Formula, Space group, Theory, Result
TiMoAuAl, #47, r²SCAN, electric field gradient Vzz at Ti 3.50 ×10²¹ V/m²; EFG asymmetry parameter η at the Ti site 0.49; magnitude of CQ(Ti) 20.9 MHz; highest zero-field quadrupole resonance frequency of the Ti nuclei 4.36 MHz; electric field gradient Vzz at Mo 6.92 ×10²¹ V/m²; EFG asymmetry parameter η at the Mo site 0.80
LuY7O12, I212121, r²SCAN, rms vibrational amplitude of lutetium along a single axis at T = 0 K 0.029 Å; rms vibrational amplitude of yttrium along a single axis at T = 0 K 0.034 Å; rms vibrational amplitude of oxygen along a single axis at T = 0 K 0.054 Å